Computed values

At the DFT-r2SCAN level, SrPd3Ge2 [Imma] shows a magnitude of e²qQ/h at the Ge site of 33.0 MHz and a max. NQR freq. (Ge) of 5.42 MHz.